Simulation summary

Q: What does r2SCAN+rVV10 give for C14H12CoN4O2 [C2/c]?
A: The cell volume (132 atoms) is 1337 Å³.

Task: estimate the PBEsol result for Ti3ZnC [R-3m].
Answer: cell volume (hexagonal axes, 15 atoms) 209.6 Å³ and volume per atom 13.98 Å³